DFT results

According to DFT (r2SCAN), the Nb$_{2}$GaC MAX phase(0001) surface (P6$_{3}$/mmc) has an E$_{surf}$ of 2.40 J/m2.
According to r2SCAN+rVV10, the InSn$_{2}$S$_{4}$(001) surface (C2/m) has an E$_{surf}$ of 0.21 J/m2.
At the DFT (r2SCAN) level, the Be$_{8}$PbSn$_{7}$As$_{12}$P$_{4}$(2$\bar{1}$0) surface (P1) (remark: may be polar) shows an E$_{surf}$ of 0.88 J/m2.
According to DFT (r2SCAN), the Ni$_{3}$Zn$_{3}$Ge$_{4}$(111) surface (Im$\bar{3}$m) (non-spin-polarized) has an E$_{surf}$ of 1.08 J/m2.